monoclinic CuMg5O6 [C2] | r2SCAN+U (remark: the magnetic order is undecided) | total magnetic moment: 0.33 μB/formula unit
AlRe3O12 [R3c] | r2SCANh | total magnetic moment: 0.00 μB/formula unit
triclinic C10H14FeN4O12 [P-1] | LDA (remark: another spin order may be lower) | total magnetic moment: 4.00 μB/formula unit
hexagonal NaBaP [P-62m] | r2SCAN | total magnetic moment: 0.00 μB/formula unit